Task: estimate the DFT-PBEsol result for Sn$_{4}$MoRe$_{3}$W$_{4}$ (Amm2).
Answer: unit-cell volume 434.3 Å³ and number of atoms in the cell 24

Q: What does DFT (LDA) give for ZrO$_{2}$ (zirconia) (Pca2$_{1}$)?
A: The cell volume is 132.1 Å³ and the number of atoms in the cell is 12.

Q: What does DFT-r2SCAN give for Mo$_{2}$V$_{6}$Ti (C2/m)?
A: The unit-cell volume is 255.6 Å³, the number of formula units Z is 2 and the volume per atom is 14.20 Å³.

Q: What does r²SCAN+rVV10 give for AlIrF$_{6}$ (R-3)?
A: The unit cell volume (hexagonal axes) is 263.4 Å³ and the number of formula units Z is 3.

Q: What does r²SCAN+rVV10 give for TaTiS$_{4}$ (P312)?
A: The cell volume V is 348.8 Å³ and the number of formula units Z is 3.

Task: estimate the rVV10 result for InBi$_{3}$Se$_{6}$ (R3m).
Answer: unit-cell volume (hexagonal axes) 870.6 Å³ and number of atoms in the cell 30

Q: What does DFT-HSE06 give for Sn$_{2}$PbSrO$_{6}$ (P4/nbm)?
A: The volume of the unit cell (20 atoms) is 266.8 Å³ and the volume per atom is 13.34 Å³.

Q: What does RPBE give for ScAlO3 (R-3c)?
A: The conventional cell volume (hexagonal axes, 30 atoms) is 298.2 Å³ and the volume per atom is 9.940 Å³.

Task: estimate the r²SCAN+U result for Mn$_{3}$NiAc$_{4}$O$_{12}$ (P4/m).
Answer: cell volume (Z = 1) 247.4 Å³ and volume per atom 12.37 Å³

Task: estimate the PET-OMat-S (machine-learned potential) result for TiCoPr$_{2}$O$_{6}$ (Fm-3m).
Answer: volume of the unit cell 479.3 Å³ and number of atoms in the cell 40

Q: What does DFT-r2SCAN give for CuYMgAsP (Cm)?
A: The conventional cell volume is 396.2 Å³ and the number of formula units Z is 4.

Task: estimate the PET-OMAD-S (machine-learned potential) result for Pd$_{3}$SnTe$_{2}$Se$_{6}$ (P1).
Answer: cell volume (12 atoms) 258.6 Å³ and volume per atom 21.55 Å³

Q: What does PBE+D3(BJ) give for GaIn$_{2}$Se$_{2}$S (Cm)?
A: The cell volume V (Z = 4) is 640.4 Å³.

Task: estimate the BEEF-vdW result for YCo2Ge2 (I4/mmm).
Answer: volume of the conventional unit cell (Z = 2) 159.5 Å³

Q: What does GFN1-xTB (tight binding) give for SiSn (Imm2)?
A: The cell volume V is 325.2 Å³, the number of atoms in the cell is 12 and the volume per atom is 27.10 Å³.

Q: What does rev-vdW-DF2 give for TiVSn2S8 (P2/m)?
A: The volume of the unit cell (12 atoms) is 246.8 Å³.

Q: What does HSE06+D3 give for GaInNa$_{2}$Te$_{4}$ (I-4)?
A: The unit cell volume (16 atoms) is 526.9 Å³ and the volume per atom is 32.93 Å³.

Q: What does DFT-PBE give for Li$_{4}$Cl$_{3}$I (R-3m)?
A: The cell volume (hexagonal axes) is 470.4 Å³, the number of atoms in the cell is 24 and the volume per atom is 19.60 Å³.

Q: What does PET-MAD-S 1.6 (machine-learned potential) give for Hg$_{4}$S$_{2}$SeTe (I-42m)?
A: The unit-cell volume is 467.8 Å³ and the number of atoms in the cell is 16.

Q: What does PET-OMAD-S (machine-learned potential) give for C54 titanium disilicide?
A: The cell volume V (Z = 8) is 331.0 Å³.

Task: estimate the DFT-r2SCAN result for Hf3Ni4Si4 (Immm).
Answer: unit-cell volume 304.5 Å³ and number of atoms in the cell 22

Q: What does r²SCANh give for Ga$_{7}$Ag$_{8}$YO$_{16}$ (P1)?
A: The conventional cell volume is 447.0 Å³, the number of atoms in the cell is 32 and the volume per atom is 13.97 Å³.

Q: What does r²SCAN+rVV10 give for AlVO2F4 (Pc)?
A: The unit cell volume is 176.5 Å³ and the number of formula units Z is 2.

Q: What does DFT-r2SCAN give for Pt3Cu2 (P-3m1)?
A: The unit-cell volume is 69.97 Å³ and the number of formula units Z is 1.